Calculated properties

crystal, symmetry, functional, remark, result
LaGdAl2O6, "Pmn2_1, #31", DFT-r2SCAN, -, cell volume (20 atoms) 213.0 Å³
CaBi2O6, P-31m, DFT-PBEsol, -, cell volume 132.8 Å³; number of atoms in the cell 9
BaSrAu3Al4As, Pmm2, SevenNet-0 (machine-learned potential), -, cell volume (10 atoms) 225.0 Å³
rhombohedral perovskite CsGeI3, -, DFT (LDA), doubtful, cell volume (hexagonal axes) 569.5 Å³; number of atoms in the cell 15